Calculated properties

compound  symmetry  functional  remark  result
La2Sc2O5  #62  r²SCAN  -  net moment 0.00 μB per formula unit
Nb4CrN5  #12  GGA-PBE  another spin order may be lower  magnetic moment 2.27 μB/formula unit
KCuVO4  #15  r²SCAN  -  total spin moment 0.00 μB/formula unit
Fe7Al  Im-3m  r²SCAN  -  magnetic moment 17.89 μB/formula unit
Hf6Hg4C5  #164  r²SCAN  -  magnetic moment 0.00 μB/formula unit
(H3O)FeMo2O8·2H2O  #1  r2SCAN+U+rVV10  -  total spin moment 0.00 μB per formula unit
DyZr3N2  #164  r²SCAN  4f moments left out  magnetic moment per formula unit 0.00 μB
TaIrB  #62  r²SCAN  -  net magnetic moment 0.00 μB per formula unit